Calculated properties

compound	symmetry	theory	result
intermetallic ScTi2Fe9	R-3m	r2SCAN	energy above hull (E_hull) 34 meV/atom; E_coh per atom 4.74 eV/atom; N(EF) 0.40 per eV per atom; bare Sommerfeld coefficient 11.3 mJ/(mol K²); theoretical density 6.60 g/cm^3
Mg2Pt2Sn	Immm	r2SCAN	energy above hull (E_hull) 114 meV/atom; E_coh per atom 4.30 eV/atom; N(EF) 0.35 per eV per atom; bare Sommerfeld coefficient 4.10 mJ/(mol K²); theoretical density 9.89 g/cm^3; formation energy with SOC -0.661 eV/atom
intermetallic Ta4Cr3	P6/mmm	r2SCAN	energy above hull (E_hull) 71 meV/atom; E_coh per atom 5.98 eV/atom; N(EF) 0.71 per eV per atom; bare Sommerfeld coefficient 11.69 mJ/(mol K²); theoretical density 13.51 g/cm^3; formation energy with SOC 0.060 eV/atom
barium copper antimonide (BaCu3Sb2)	C2/m	r2SCAN	energy above hull (E_hull) 44 meV/atom; E_coh per atom 3.55 eV/atom; N(EF) 0.27 per eV per atom; bare Sommerfeld coefficient 3.84 mJ/(mol K²); theoretical density 7.06 g/cm^3; formation energy with SOC -0.413 eV/atom
TbGa	Cmcm	r2SCAN	energy above hull (E_hull) 0.0 meV/atom; N(EF) 0.57 per eV per atom; bare Sommerfeld coefficient 2.70 mJ/(mol K²); theoretical density 7.90 g/cm^3; non-4f contribution to the total magnetic moment 0.25 μB per formula unit
intermetallic Nb6Mo5Mn	Immm	r2SCAN	energy above hull (E_hull) 26 meV/atom; E_coh per atom 5.92 eV/atom; N(EF) 0.63 per eV per atom; bare Sommerfeld coefficient 17.8 mJ/(mol K²); theoretical density 9.14 g/cm^3
intermetallic Pd2Cu2Au7	Immm	r2SCAN	energy above hull (E_hull) 79 meV/atom; E_coh per atom 3.64 eV/atom; N(EF) 0.31 per eV per atom; bare Sommerfeld coefficient 8.1 mJ/(mol K²); theoretical density 15.6 g/cm^3; formation energy with SOC -0.012 eV/atom
La2Ge2Se	R-3m	r2SCAN+rVV10	energy above hull (E_hull) 7 meV/atom; E_coh per atom 5.25 eV/atom; N(EF) 0.39 per eV per atom; bare Sommerfeld coefficient 4.60 mJ/(mol K²); theoretical density 6.49 g/cm^3
copper zirconium telluride (Cu2ZrTe3)	C2/m	r2SCAN+rVV10	energy above hull (E_hull) 0.0 meV/atom; E_coh per atom 4.22 eV/atom; N(EF) 0.02 per eV per atom; bare Sommerfeld coefficient 0.36 mJ/(mol K²); theoretical density 6.70 g/cm^3; formation energy with SOC -0.588 eV/atom
intermetallic La2AgZn4Ga3	P-4m2	r2SCAN	energy above hull (E_hull) 18 meV/atom; E_coh per atom 3.02 eV/atom; N(EF) 0.36 per eV per atom; bare Sommerfeld coefficient 8.6 mJ/(mol K²); theoretical density 7.17 g/cm^3
barium strontium niobium oxide (Ba2SrNbO6)	C2/m	r2SCAN	energy above hull (E_hull) 93 meV/atom; E_coh per atom 5.84 eV/atom; N(EF) 0.62 per eV per atom; bare Sommerfeld coefficient 14.7 mJ/(mol K²); theoretical density 5.58 g/cm^3
intermetallic Sc3Fe2Ga6	Pnma	r2SCAN	energy above hull (E_hull) 31 meV/atom; E_coh per atom 3.98 eV/atom; N(EF) 0.45 per eV per atom; bare Sommerfeld coefficient 11.6 mJ/(mol K²); theoretical density 6.21 g/cm^3
calcium ruthenium rhodium phosphide (CaRuRhP2)	I-4m2	r2SCAN	energy above hull (E_hull) 19 meV/atom; E_coh per atom 5.16 eV/atom; N(EF) 0.36 per eV per atom; bare Sommerfeld coefficient 4.20 mJ/(mol K²); theoretical density 6.44 g/cm^3
intermetallic MgTaCoRu	F-43m	r2SCAN	energy above hull (E_hull) 38 meV/atom; E_coh per atom 5.41 eV/atom; N(EF) 0.18 per eV per atom; bare Sommerfeld coefficient 1.68 mJ/(mol K²); theoretical density 10.6 g/cm^3; formation energy with SOC -0.241 eV/atom
intermetallic BaAgAuSn2	I-4m2	r2SCAN	energy above hull (E_hull) 16 meV/atom; E_coh per atom 3.49 eV/atom; N(EF) 0.35 per eV per atom; bare Sommerfeld coefficient 4.10 mJ/(mol K²); theoretical density 8.42 g/cm^3; formation energy with SOC -0.527 eV/atom
strontium silver germanide (Sr6Ag3Ge5)	Cm	r2SCAN	energy above hull (E_hull) 5 meV/atom; E_coh per atom 3.35 eV/atom; N(EF) 0.42 per eV per atom; bare Sommerfeld coefficient 13.7 mJ/(mol K²); theoretical density 5.30 g/cm^3
mercury zinc tin antimonide (HgZnSn2Sb4)	I-4	r2SCAN+rVV10	energy above hull (E_hull) 26 meV/atom; E_coh per atom 2.59 eV/atom; N(EF) 0.003 per eV per atom; bare Sommerfeld coefficient 0.048 mJ/(mol K²); theoretical density 6.30 g/cm^3; formation energy with SOC -0.030 eV/atom
Ti5NbRh2	I4/mmm	r2SCAN	energy above hull (E_hull) 68 meV/atom; E_coh per atom 5.52 eV/atom; N(EF) 0.76 per eV per atom; bare Sommerfeld coefficient 14.32 mJ/(mol K²); theoretical density 7.10 g/cm^3
radium actinium iridium oxide (Ra2AcIrO6)	C2/m	r2SCAN	energy above hull (E_hull) 0.0 meV/atom; E_coh per atom 5.49 eV/atom; N(EF) 0.36 per eV per atom; bare Sommerfeld coefficient 8.4 mJ/(mol K²); theoretical density 9.52 g/cm^3; formation energy with SOC -2.443 eV/atom
dysprosium nickel phosphide (Dy2Ni12P7)	P-6	r2SCAN	energy above hull (E_hull) 0.0 meV/atom; N(EF) 0.47 per eV per atom; bare Sommerfeld coefficient 23.3 mJ/(mol K²); theoretical density 8.10 g/cm^3
lanthanum gold germanide (La3Au4Ge2)	C2/m	r2SCAN	energy above hull (E_hull) 7 meV/atom; E_coh per atom 4.63 eV/atom; N(EF) 0.24 per eV per atom; bare Sommerfeld coefficient 5.04 mJ/(mol K²); theoretical density 10.34 g/cm^3; formation energy with SOC -0.958 eV/atom
intermetallic Ba4Pd2Ag5	P2/m	r2SCAN	energy above hull (E_hull) 75 meV/atom; E_coh per atom 3.11 eV/atom; N(EF) 0.37 per eV per atom; bare Sommerfeld coefficient 9.6 mJ/(mol K²); theoretical density 6.63 g/cm^3
HfTaFeCo	F-43m	r2SCAN	energy above hull (E_hull) 86 meV/atom; E_coh per atom 6.11 eV/atom; N(EF) 0.54 per eV per atom; bare Sommerfeld coefficient 5.08 mJ/(mol K²); theoretical density 13.11 g/cm^3; formation energy with SOC -0.193 eV/atom
intermetallic ScAgZn6	P-6m2	r2SCAN	energy above hull (E_hull) 98 meV/atom; E_coh per atom 2.09 eV/atom; N(EF) 0.23 per eV per atom; bare Sommerfeld coefficient 4.32 mJ/(mol K²); theoretical density 7.23 g/cm^3